Calculated properties

Mg3(BO3)(OH)3 in P63/m, electrons by HSE06+SOC => 900 K Seebeck coefficient when doped to 1e+18 carriers per cubic centimeter -606 μV K⁻¹, 900 K Seebeck coefficient when doped to 1e+19 carriers per cubic centimeter -409 μV K⁻¹, 900 K Seebeck coefficient when doped to 1e+20 carriers per cubic centimeter -218 μV K⁻¹, 900 K Seebeck coefficient when doped to 1e+21 carriers per cubic centimeter -64 μV K⁻¹
Bi2 Ge3 O9 in P6_3/m, mobile electrons by r2SCAN+SOC => 900 K Seebeck coefficient when doped to 1e+18 carriers per cubic centimeter -711 μV K⁻¹, 900 K Seebeck coefficient when doped to 1e+19 carriers per cubic centimeter -512 μV K⁻¹, 900 K Seebeck coefficient when doped to 1e+20 carriers per cubic centimeter -316 μV K⁻¹, 900 K Seebeck coefficient when doped to 1e+21 carriers per cubic centimeter -131 μV K⁻¹
RbVO2(SO4)·3H2O in P2_1, mobile electrons by r2SCAN+SOC (remark: The electrons are so heavy that they may hop rather than move in bands, which the calculation assumes) => 900 K Seebeck coefficient when doped to 1e+18 carriers per cubic centimeter -801 μV K⁻¹, 900 K Seebeck coefficient when doped to 1e+19 carriers per cubic centimeter -602 μV K⁻¹, 900 K Seebeck coefficient when doped to 1e+20 carriers per cubic centimeter -403 μV K⁻¹, 900 K Seebeck coefficient when doped to 1e+21 carriers per cubic centimeter -198 μV K⁻¹
Ag2 S1 in Cmcm, holes in the valence band by HSE06+SOC => 900 K Seebeck coefficient when doped to 1e+18 carriers per cubic centimeter 771 μV K⁻¹, 900 K Seebeck coefficient when doped to 1e+19 carriers per cubic centimeter 573 μV K⁻¹, 900 K Seebeck coefficient when doped to 1e+20 carriers per cubic centimeter 376 μV K⁻¹, 900 K Seebeck coefficient when doped to 1e+21 carriers per cubic centimeter 187 μV K⁻¹
C4H14F5N2Sc in Ibam, holes by r2SCAN+SOC (remark: The holes are so heavy that they may hop rather than move in bands, which the calculation assumes) => 900 K Seebeck coefficient when doped to 1e+18 carriers per cubic centimeter 838 μV K⁻¹, 900 K Seebeck coefficient when doped to 1e+19 carriers per cubic centimeter 640 μV K⁻¹, 900 K Seebeck coefficient when doped to 1e+20 carriers per cubic centimeter 441 μV K⁻¹, 900 K Seebeck coefficient when doped to 1e+21 carriers per cubic centimeter 242 μV K⁻¹
Ba3Sc4O9 in R-3m, holes by HSE06+SOC => 900 K Seebeck coefficient when doped to 1e+18 carriers per cubic centimeter 765 μV K⁻¹, 900 K Seebeck coefficient when doped to 1e+19 carriers per cubic centimeter 567 μV K⁻¹, 900 K Seebeck coefficient when doped to 1e+20 carriers per cubic centimeter 373 μV K⁻¹, 900 K Seebeck coefficient when doped to 1e+21 carriers per cubic centimeter 206 μV K⁻¹
Ag1 F4 La1 in P4/mmm, mobile electrons by HSE06+SOC => 900 K Seebeck coefficient when doped to 1e+18 carriers per cubic centimeter -563 μV K⁻¹, 900 K Seebeck coefficient when doped to 1e+19 carriers per cubic centimeter -366 μV K⁻¹, 900 K Seebeck coefficient when doped to 1e+20 carriers per cubic centimeter -180 μV K⁻¹
Sb2TeS2 in R3m, holes by HSE06+SOC => 900 K Seebeck coefficient when doped to 1e+18 carriers per cubic centimeter 246 μV K⁻¹, 900 K Seebeck coefficient when doped to 1e+19 carriers per cubic centimeter 495 μV K⁻¹, 900 K Seebeck coefficient when doped to 1e+20 carriers per cubic centimeter 323 μV K⁻¹, 900 K Seebeck coefficient when doped to 1e+21 carriers per cubic centimeter 144 μV K⁻¹
Ba1 C1 Cl1 N1 S1 in P2_1/m, holes in the valence band by HSE06+SOC => 900 K Seebeck coefficient when doped to 1e+18 carriers per cubic centimeter 809 μV K⁻¹, 900 K Seebeck coefficient when doped to 1e+19 carriers per cubic centimeter 610 μV K⁻¹, 900 K Seebeck coefficient when doped to 1e+20 carriers per cubic centimeter 412 μV K⁻¹, 900 K Seebeck coefficient when doped to 1e+21 carriers per cubic centimeter 218 μV K⁻¹
ordered Zr0.5Ti0.5O2 in P2/c, mobile electrons by r2SCAN+SOC => 900 K Seebeck coefficient when doped to 1e+18 carriers per cubic centimeter -825 μV K⁻¹, 900 K Seebeck coefficient when doped to 1e+19 carriers per cubic centimeter -627 μV K⁻¹, 900 K Seebeck coefficient when doped to 1e+20 carriers per cubic centimeter -429 μV K⁻¹, 900 K Seebeck coefficient when doped to 1e+21 carriers per cubic centimeter -234 μV K⁻¹
SrBiO2Cl in Cmcm, electrons by r2SCAN+SOC => 900 K Seebeck coefficient when doped to 1e+18 carriers per cubic centimeter -736 μV K⁻¹, 900 K Seebeck coefficient when doped to 1e+19 carriers per cubic centimeter -538 μV K⁻¹, 900 K Seebeck coefficient when doped to 1e+20 carriers per cubic centimeter -339 μV K⁻¹, 900 K Seebeck coefficient when doped to 1e+21 carriers per cubic centimeter -142 μV K⁻¹
Bi1 Ho1 in Fm-3m, mobile electrons by r2SCAN+SOC (remark: The undoped crystal's own electrons and holes change the coefficient by 10 μV/K or more up to 10²¹ per cm³ at 300 K, up to 10²¹ at 600 K and up to 10²¹ at 900 K, and the second set's often at heavier doping and lower temperature too. Those values hang on the overlap, and on giving electrons and holes the same relaxation time. r2SCAN can close a real gap. In the DFT code and without spin-orbit coupling, HSE06 gives these bands no gap) => 900 K Seebeck coefficient when doped to 1e+18 carriers per cubic centimeter -17 μV K⁻¹, 900 K Seebeck coefficient when doped to 1e+19 carriers per cubic centimeter -18 μV K⁻¹, 900 K Seebeck coefficient when doped to 1e+20 carriers per cubic centimeter -18 μV K⁻¹, 900 K Seebeck coefficient when doped to 1e+21 carriers per cubic centimeter -24 μV K⁻¹
N3 Sc1 W1 in R3c, holes in the valence band by HSE06+SOC => 900 K Seebeck coefficient when doped to 1e+18 carriers per cubic centimeter 868 μV K⁻¹, 900 K Seebeck coefficient when doped to 1e+19 carriers per cubic centimeter 670 μV K⁻¹, 900 K Seebeck coefficient when doped to 1e+20 carriers per cubic centimeter 472 μV K⁻¹, 900 K Seebeck coefficient when doped to 1e+21 carriers per cubic centimeter 273 μV K⁻¹
Sr3SiO5 in P4/ncc, electrons by HSE06+SOC => 900 K Seebeck coefficient when doped to 1e+18 carriers per cubic centimeter -525 μV K⁻¹, 900 K Seebeck coefficient when doped to 1e+19 carriers per cubic centimeter -329 μV K⁻¹, 900 K Seebeck coefficient when doped to 1e+20 carriers per cubic centimeter -151 μV K⁻¹
Li2 Nb4 O11 in C2/m, holes in the valence band by r2SCAN+SOC (remark: The holes are so heavy that they may hop rather than move in bands, which the calculation assumes) => 900 K Seebeck coefficient when doped to 1e+18 carriers per cubic centimeter 833 μV K⁻¹, 900 K Seebeck coefficient when doped to 1e+19 carriers per cubic centimeter 635 μV K⁻¹, 900 K Seebeck coefficient when doped to 1e+20 carriers per cubic centimeter 436 μV K⁻¹, 900 K Seebeck coefficient when doped to 1e+21 carriers per cubic centimeter 237 μV K⁻¹
K2NiF4-type Rb2CdCl4, mobile electrons by HSE06+SOC => 900 K Seebeck coefficient when doped to 1e+18 carriers per cubic centimeter -559 μV K⁻¹, 900 K Seebeck coefficient when doped to 1e+19 carriers per cubic centimeter -363 μV K⁻¹, 900 K Seebeck coefficient when doped to 1e+20 carriers per cubic centimeter -180 μV K⁻¹